DFT results

Compound & Symmetry & System & Method & Remark & Result \\
\hline
PbFCl-type bismuth oxybromide & - & electrons & HSE06 + spin-orbit coupling & - & highest power factor over relaxation time (300 K) 4.4 ×10¹⁰ W/(m K² s); highest power factor over relaxation time (600 K) 14 ×10¹⁰ W/(m K² s); highest power factor over relaxation time (900 K) 24 ×10¹⁰ W/(m K² s) \\
Al$_{3}$B$_{2}$P$_{3}$As$_{2}$ & R3m, No. 160 & -0.75% biaxial strain in the (0001) plane & DFT-PBEsol & without LO-TO splitting & top optical phonon 735 cm⁻¹ \\